DFT results

La₂BiInO₇ in P4₁22 by HSEsol → volume of the conventional unit cell (44 atoms) 630.1 Å³
Ni₄Cu₃In₇ in P3m1 by PET-OMat-S (machine-learned potential) → volume of the conventional unit cell 281.5 Å³, number of atoms in the cell 14
type-IX clathrate Ba₆Ge₂₅ by r²SCAN → volume of the conventional unit cell 3142 Å³, number of atoms in the cell 124, volume per atom 25.34 Å³
InAuO in P4/mmm by SevenNet-0 (machine-learned potential) (remark: doubtful: it relaxed to a cell whose proportions differ from the given one's by over 8%) → volume of the conventional unit cell (3 atoms) 52.89 Å³, volume per atom 17.63 Å³
ZnSi₃C₂N₂ in P-4m2 by r²SCAN → volume of the conventional unit cell 82.16 Å³, number of atoms in the cell 8, volume per atom 10.27 Å³
kanonaite (MnAlSiO₅) by r²SCAN+U → volume of the conventional unit cell 368.0 Å³, number of atoms in the cell 32
SnGe in R-3m by GFN1-xTB (tight binding) → volume of the conventional unit cell (hexagonal axes) 343.8 Å³, number of atoms in the cell 12
V₉MoW in Cm by MACE-MPA-0 (machine-learned potential) → volume of the conventional unit cell 304.9 Å³, number of formula units Z 2
MgHgS₂ in R-3m by LDA → volume of the conventional unit cell (hexagonal axes) 274.9 Å³, number of formula units Z 3, volume per atom 22.91 Å³
RbBiO₃ in P3 by r²SCAN → volume of the conventional unit cell (Z = 6) 561.6 Å³
Ta₅CuGe₂ in I4/mcm by r²SCAN → volume of the conventional unit cell (32 atoms) 522.6 Å³
YPdGe in Imm2 by r²SCAN → volume of the conventional unit cell 700.2 Å³, number of formula units Z 12
Cs3SO4H in P-43m by r²SCAN+rVV10 → volume of the conventional unit cell 206.7 Å³, number of atoms in the cell 9, volume per atom 22.96 Å³
Y₆Ga₂O in P2₁/c by r²SCAN → volume of the conventional unit cell (Z = 2) 448.7 Å³, volume per atom 24.93 Å³
Mg2SiGeBi4 in I-4 by r²SCAN+rVV10 → volume of the conventional unit cell (16 atoms) 532.9 Å³
BaP₂TeO₈ in C2 by r²SCAN → volume of the conventional unit cell 340.3 Å³, number of atoms in the cell 24
Ti4CN3 in Cmmm by SevenNet-0 (machine-learned potential) → volume of the conventional unit cell 155.7 Å³, number of formula units Z 2
In2AlNAs2 in P3m1 by SevenNet-l3i5 (machine-learned potential) → volume of the conventional unit cell (Z = 1) 136.8 Å³
YV2O6 in P-31m by r²SCAN → volume of the conventional unit cell 103.5 Å³, number of atoms in the cell 9, volume per atom 11.50 Å³
ScTiB₄ in Pmma by GGA-PBEsol → volume of the conventional unit cell 108.7 Å³, number of formula units Z 2
WSSe in P-3m1 by LDA → volume of the conventional unit cell (6 atoms) 109.4 Å³, volume per atom 18.23 Å³
CdAu₂Sn in Fm-3m by r²SCAN+rVV10 → volume of the conventional unit cell 320.2 Å³, number of formula units Z 4
SnSi₃ in P3m1 by MS2 → volume of the conventional unit cell 93.53 Å³, number of formula units Z 1
wurtzite LiF in P63mc by WC → volume of the conventional unit cell (4 atoms) 40.26 Å³, volume per atom 10.06 Å³
BaCu2ZnSe3 in P42/mmc by r²SCAN+rVV10 → volume of the conventional unit cell (14 atoms) 320.7 Å³
Ag₂CuSbO₄ in C2/m by r²SCAN+rVV10 → volume of the conventional unit cell (48 atoms) 622.6 Å³
C₁₈H₂₈N₄O₂S₂Si in P-1 by r²SCAN+rVV10 → volume of the conventional unit cell 512.6 Å³, number of formula units Z 1
Zr₆Mn₇ in R-3m by r²SCAN → volume of the conventional unit cell (hexagonal axes) 607.6 Å³, number of formula units Z 3
TlCrBr4 in C2/c by r²SCAN+U+rVV10 → volume of the conventional unit cell (Z = 4) 739.7 Å³
Ge₂SeTe in R-3m by GGA-PBE → volume of the conventional unit cell (hexagonal axes, 12 atoms) 300.6 Å³
C₉H₈ClNO₃ in P-1 by HSE06+D3 → volume of the conventional unit cell 471.2 Å³, number of formula units Z 2
Ni₃Cu₂Al in C2/m by GGA-PBEsol → volume of the conventional unit cell (12 atoms) 132.5 Å³